Computed values

Formula  Symmetry  System  Method  Remark  Result  experiment
BaLaCu2As2  #164  -  PET-OMat-S (machine-learned potential)  -  shear modulus (Hill average) 38.25 GPa; Young's modulus (Hill average) 95.50 GPa; elastic constant C11 125.4 GPa; elastic constant C12 38.29 GPa; elastic constant C13 37.18 GPa; elastic constant C33 97.51 GPa  -
TaNbMn2Fe2  #51  2 + 2 superlattice  PET-OMat-S (machine-learned potential)  -  shear modulus (Hill average) 70.71 GPa; Young's modulus (Hill average) 187.8 GPa; Poisson's ratio (Hill average) 0.328; longitudinal speed of sound in a polycrystal 5.121 km/s; transverse speed of sound in a polycrystal 2.590 km/s; elastic Debye temperature 367.6 K  -
ScAl3P4S12Se4  #1  -  SevenNet-0+D3(BJ) (machine-learned potential)  -  shear modulus (Hill average) 10.55 GPa; Young's modulus (Hill average) 27.99 GPa; Poisson's ratio (Hill average) 0.327; longitudinal speed of sound in a polycrystal 3.735 km/s; transverse speed of sound in a polycrystal 1.895 km/s; elastic Debye temperature 224.4 K  -
Ni2ZrTi  #12  2 + 2 superlattice  EAM (force field)  doubtful: it relaxed to a cell whose proportions differ from the given one's by over 8%  shear modulus (Hill average) 42.35 GPa; Young's modulus (Hill average) 113.9 GPa; Poisson's ratio (Hill average) 0.345; longitudinal speed of sound in a polycrystal 5.022 km/s; transverse speed of sound in a polycrystal 2.443 km/s; elastic Debye temperature 331.3 K  -
BaSn2Te3  P-3m1  -  PET-OMat-S (machine-learned potential)  -  shear modulus (Hill average) 19.57 GPa; Young's modulus (Hill average) 49.41 GPa; elastic constant C11 58.25 GPa; elastic constant C12 16.46 GPa; elastic constant C13 27.69 GPa; elastic constant C33 52.12 GPa  -
fcc Ar  -  -  r²SCAN+D3(BJ)  -  shear modulus (Hill average) 1.90 GPa; Young's modulus (Hill average) 4.74 GPa; elastic constant C11 4.65 GPa; elastic constant C12 2.41 GPa; elastic constant C44 2.69 GPa  shear modulus 1 GPa (solid, 76.8 K, Hill average of single-crystal elastic constants), Young's modulus 3.5 GPa (solid, 0 K), C11 2.33 GPa (fcc, single crystal, 82 K, Brillouin scattering), C12 1.83 GPa (solid, single crystal, extrapolated to 0 K), C44 0.98 GPa (solid, single crystal, 80 K)
In8P5As3  #8  -  GFN1-xTB (tight binding)  -  shear modulus (Hill average) 20.63 GPa; Young's modulus (Hill average) 55.67 GPa; Poisson's ratio (Hill average) 0.349; Vickers hardness (empirical estimate) 3.115 GPa  -
Sc3InO6  R-3  -  MACE-MPA-0 (machine-learned potential)  -  shear modulus (Hill average) 69.06 GPa; Young's modulus (Hill average) 181.0 GPa; elastic constant C11 257.4 GPa; elastic constant C12 103.5 GPa; elastic constant C13 119.6 GPa; elastic constant C33 231.8 GPa  -
Ti2Pd2SiGe  #11  2 + 2 superlattice  PBEsol  -  shear modulus (Hill average) 86.46 GPa; Young's modulus (Hill average) 222.8 GPa; highest zone-centre vibration of the computed cell 403.3 cm⁻¹; Poisson's ratio (Hill average) 0.289; longitudinal speed of sound in a polycrystal 6.168 km/s; transverse speed of sound in a polycrystal 3.362 km/s  -
Ca3Al2P4  #15  -  r²SCAN  -  shear modulus (Hill average) 39.75 GPa; Young's modulus (Hill average) 98.41 GPa; Poisson's ratio (Hill average) 0.238; longitudinal speed of sound in a polycrystal 6.843 km/s; transverse speed of sound in a polycrystal 4.013 km/s  -
Sc2YAlO6  #148  -  PBEsol  -  shear modulus (Hill average) 83.50 GPa; Young's modulus (Hill average) 212.7 GPa; elastic constant C11 349.2 GPa; elastic constant C12 131.3 GPa; elastic constant C13 66.77 GPa  -
Pt3PdCo2Si6  #25  -  PET-OMat-S (machine-learned potential)  -  shear modulus (Hill average) 66.41 GPa; Young's modulus (Hill average) 177.4 GPa; highest zone-centre vibration of the computed cell 402.3 cm⁻¹; Poisson's ratio (Hill average) 0.335; longitudinal speed of sound in a polycrystal 5.191 km/s; transverse speed of sound in a polycrystal 2.583 km/s  -